With r²SCAN+rVV10, we obtain for PdTeSe (space group P3m1) a cell volume (3 atoms) of 65.94 Å³ and a volume per atom of 21.98 Å³.

With PBEsol, we obtain for CoAl<sub>3</sub> (space group P6<sub>3</sub>/mmc) a unit cell volume (8 atoms) of 110.0 Å³.

With MACE-MPA-0 (machine-learned potential), we obtain for Sn<sub>2</sub>SeS<sub>3</sub> (space group R-3m) a volume of the conventional unit cell (hexagonal axes) of 892.4 Å³ and a number of atoms in the cell of 36.

With r2SCAN, we obtain for Sr<sub>2</sub>Sc<sub>2</sub>O<sub>5</sub> (space group P4/mmm) a cell volume V (9 atoms) of 129.8 Å³ and a volume per atom of 14.43 Å³.

With PBEsol, we obtain for Sn<sub>4</sub>Si<sub>3</sub>Ge (space group P3m1) a unit cell volume of 217.7 Å³, a number of formula units Z of 1 and a volume per atom of 27.21 Å³.

Calculations on HfNbFe<sub>3</sub>Cu (space group R3m) with r2SCAN yield a unit-cell volume (hexagonal axes, 18 atoms) of 250.4 Å³ and a volume per atom of 13.91 Å³.

Calculations on Cd2SiGeP2Bi2 (space group C2) with PET-OMat-S (machine-learned potential) yield a unit cell volume of 453.4 Å³, a number of formula units Z of 2 and a volume per atom of 28.34 Å³.

Calculations on Pb6SnSe7 (space group R-3m) with GFN1-xTB (tight binding) yield a unit cell volume (hexagonal axes) of 1068 Å³ and a number of atoms in the cell of 42.